Computed values

We ran rigid-ion Morse (force field) on HP-clinoenstatite MgSiO3 (under biaxial strain of -1.5% in the (001) plane) and found that its lowest optical phonon at the zone centre (negative if imaginary) is 102.9 cm⁻¹.
When CuCo2Al3 in P4/mmm (same cell size and shape as AgCo2Al3) is calculated with PET-OMat-S (machine-learned potential), the lowest optical phonon at the zone centre (negative if imaginary) is 87.72 cm⁻¹.
When Sc2S3 in Immm (same cell size and shape as Sc2Se3) is calculated with PET-OMAD-S (machine-learned potential), the lowest optical phonon at the zone centre (negative if imaginary) is 85.12 cm⁻¹.
When Ba2Ag2AsSb in P-6m2 is calculated with PET-MAD-S 1.6 (machine-learned potential), the lowest optical phonon at the zone centre (negative if imaginary) is 61.68 cm⁻¹.
We ran DFT-r2SCAN on Nb5Ru in P4/mmm (uniaxial strain ∥ [100]: +1.6%, transverse dimensions constant) and found that its lowest optical phonon at the zone centre (negative if imaginary) is 75.29 cm⁻¹.
We ran MACE-MPA-0 (machine-learned potential) on Sr2NiCuSb2 in P-6m2 (+1.2% biaxial strain in the (0001) plane) and found that its lowest optical phonon at the zone centre (negative if imaginary) is 62.01 cm⁻¹.
When Ca2PtNi3P4 in P-4m2 is calculated with PET-OMat-S (machine-learned potential), the lowest optical phonon at the zone centre (negative if imaginary) is 78.35 cm⁻¹.
When ZrAgInSn in Pmmm is calculated with PET-OMAD-S (machine-learned potential), the lowest optical phonon at the zone centre (negative if imaginary) is 84.06 cm⁻¹.
We ran DFT-PBEsol on ScInCrF6 in C2 and found that its lowest optical phonon at the zone centre (negative if imaginary) is 57.89 cm⁻¹.
When gray As in R-3m (under uniaxial strain of -2% in the [1-100] direction) is calculated with rVV10, the lowest optical phonon at the zone centre (negative if imaginary) is 179.7 cm⁻¹.
When Ag2HfSeO6 in Fm-3m is calculated with PET-OMat-S+D3(BJ) (machine-learned potential), the lowest optical phonon at the zone centre (negative if imaginary) is -170.6 cm⁻¹.
We ran HSE06+D3 on C2H6Zn in P21/c (pressure: 1.5 GPa) and found that its lowest optical phonon at the zone centre (negative if imaginary) is 63.06 cm⁻¹.
When WTi5 in R32 (same cell size and shape as WAl5) is calculated with EAM (force field) (remark: doubtful: it relaxed to a cell whose proportions differ from the given one's by over 8%), the lowest optical phonon at the zone centre (negative if imaginary) is 98.76 cm⁻¹.
We ran MACE-MPA-0 (machine-learned potential) on Ca3AuAl3Si2 in P-62m and found that its lowest optical phonon at the zone centre (negative if imaginary) is 86.54 cm⁻¹.
When Ti3S2Se4 in P3m1 is calculated with r2SCAN+rVV10, the lowest optical phonon at the zone centre (negative if imaginary) is 25.45 cm⁻¹.
When Li2TiCrS4 in P2/m is calculated with DFT-HSE06, the lowest optical phonon at the zone centre (negative if imaginary) is -217.9 cm⁻¹.
When MgHgSn2P4 in I-4 (under uniaxial strain of -1.6% in the [001] direction) is calculated with MACE-MPA-0 (machine-learned potential), the lowest optical phonon at the zone centre (negative if imaginary) is 43.49 cm⁻¹.
We ran DFT-PBEsol on VNi6In in P4/mmm and found that its lowest optical phonon at the zone centre (negative if imaginary) is 119.0 cm⁻¹.
We ran DFT-PBEsol on Rb6Au2IBr3 in C2 (on the lattice of Cs6Au2IBr3) and found that its lowest optical phonon at the zone centre (negative if imaginary) is 28.38 cm⁻¹, its mean electronic relative permittivity is 2.782 and its long-wavelength refractive index (mean over directions) is 1.668.
When WPd2Ag in P4/mmm (under biaxial strain of +1.5% in the (001) plane) is calculated with DFT-HSE06, the lowest optical phonon at the zone centre (negative if imaginary) is 91.07 cm⁻¹.
We ran PET-MAD-S 1.6 (machine-learned potential) on In2SeS in Pmn21 and found that its lowest optical phonon at the zone centre (negative if imaginary) is 37.65 cm⁻¹, its mean lattice thermal conductivity at 300 K is 5.159 W/(m K) and its mean lattice thermal conductivity at 300 K with a single isotope of each element is 5.201 W/(m K).
We ran DFT-r2SCAN on B2S3 in Cmc21 (under uniaxial strain of +1% in the [100] direction) and found that its lowest optical phonon at the zone centre (negative if imaginary) is 160.6 cm⁻¹, its mean electronic relative permittivity is 6.663 and its long-wavelength refractive index (mean over directions) is 2.581.
We ran SevenNet-0 (machine-learned potential) on ordered Sn0.4Si0.2Ge0.4 in R3m and found that its lowest optical phonon at the zone centre (negative if imaginary) is 21.05 cm⁻¹.
When NbCo2Cu in Fm-3m (+1.5% biaxial strain in the (001) plane, other dimensions held) is calculated with PET-OMAD-S (machine-learned potential), the lowest optical phonon at the zone centre (negative if imaginary) is 182.5 cm⁻¹.
We ran DFT-r2SCAN on MgYIr4 in F-43m and found that its lowest optical phonon at the zone centre (negative if imaginary) is 44.34 cm⁻¹.
We ran PET-OMat-S (machine-learned potential) on InAuAs2 in P2/m and found that its lowest optical phonon at the zone centre (negative if imaginary) is 59.54 cm⁻¹.
We ran DFT-r2SCAN on TaRuCo in P63/mmc and found that its lowest optical phonon at the zone centre (negative if imaginary) is 93.11 cm⁻¹.
We ran MACE-MPA-0 (machine-learned potential) on Y4PAsBiSb in P2/m and found that its lowest optical phonon at the zone centre (negative if imaginary) is 61.54 cm⁻¹.
We ran DFT-PBEsol on CaLiIn5 in P4/mmm and found that its lowest optical phonon at the zone centre (negative if imaginary) is 53.87 cm⁻¹.
We ran rVV10 on SrBi2O4 in C2/m (+0.75% biaxial strain in the (100) plane) and found that its lowest optical phonon at the zone centre (negative if imaginary) is 36.87 cm⁻¹.
When Cd3HgZn2Te6 in P3m1 (at 1 GPa) is calculated with DFT-PBEsol, the lowest optical phonon at the zone centre (negative if imaginary) is 16.36 cm⁻¹.
When Nb2Ru3Co in R-3m (same cell size and shape as Nb2Fe3Co) is calculated with MACE-MPA-0 (machine-learned potential), the lowest optical phonon at the zone centre (negative if imaginary) is -47.26 cm⁻¹.